Calculated properties

Eu4CdSTe4 [#160] by r²SCAN (remark: another spin order may be lower) => magnetic moment 28.0 μB/formula unit
ScCoNi2 [#166] by PBE (remark: another spin order may be lower) => magnetic moment per formula unit 1.61 μB
AgGaTe2 [I-42d] by r2SCANh => magnetic moment 0.00 μB per formula unit
Cr4AlPbC2 [#187] by LAK (remark: another spin order may be lower) => magnetic moment 5.94 μB/formula unit
Na2LiPO4 [#7] by r²SCAN => net magnetic moment 0.00 μB/formula unit
BaTi16N20 [#166] by r²SCAN => total spin moment 0.00 μB per formula unit
NiHf2Te2 [#194] by r2SCAN+rVV10 => net moment 0.8 μB/formula unit
CsTiICl2 [#123] by PBEsol (remark: another spin order may be lower) => magnetic moment 2.0 μB/formula unit
ε-W2C by r²SCAN => magnetic moment 0.00 μB/formula unit
Ce2Co15Al2 [#166] by r²SCAN => magnetic moment 21.70 μB/formula unit
V3Mn4Ga [#47] by r²SCAN (remark: doubtful) => magnetic moment 4.24 μB/formula unit
K2B2MnO6 [#166] by PBE+U => net moment per formula unit 0.00 μB
Ni3RuIr3 [#176] by r²SCAN => magnetic moment per formula unit 2.14 μB
Zn3GaN3 [#15] by r²SCAN => net magnetic moment per formula unit 0.00 μB
MnHgS2 [#26] by HSE06 (remark: not the ground state) => total spin moment 5.0 μB/formula unit
FeSbO4 [I41md] by GAM => total magnetic moment 0.00 μB/formula unit
RuNi12Ga3 [#123] by PBEsol (remark: another spin order may be lower) => total magnetic moment 0.74 μB per formula unit
CaRh2Zn3 [#191] by PBEsol => total magnetic moment 0.00 μB per formula unit
GaSiO3 [#162] by r2SCAN+rVV10 => total spin moment 0.00 μB per formula unit
LiCa3Cu12O16 [Fm-3] by HSE06 (remark: the magnetic order is undecided) => total spin moment 3.00 μB per formula unit
V4Ir7Si2 [Pbam] by PBE (remark: another spin order may be lower) => net moment 1.99 μB per formula unit
NiPt2 [#141] by r²SCAN => total spin moment 1.60 μB/formula unit
SrV3(BO3)4 [#1] by r2SCAN+U => net magnetic moment 5.0 μB per formula unit
SrAgHf7O16 [#1] by r²SCAN (remark: the magnetic order is undecided) => magnetic moment 1.0 μB per formula unit
WMnO4 [#65] by r²SCAN => magnetic moment 0.00 μB per formula unit
Tl2SnP2S6 [P-3m1] by r2SCAN+rVV10 => total magnetic moment 0.00 μB per formula unit
9R-BaSiO3 by r²SCAN => magnetic moment per formula unit 0.00 μB
Ca(N3)2 [#70] by B3LYP => magnetic moment per formula unit 0.00 μB
CrTaSe4 [#31] by PBE (remark: another spin order may be lower) => magnetic moment 2.82 μB per formula unit
SrFeAlO4 [#173] by r2SCAN+U => magnetic moment 0.00 μB/formula unit
TaTiFe [#74] by AM05 (remark: another spin order may be lower) => net magnetic moment per formula unit 0.77 μB
RhAg3Pd2 [#123] by TPSS (remark: another spin order may be lower) => total spin moment 0.88 μB per formula unit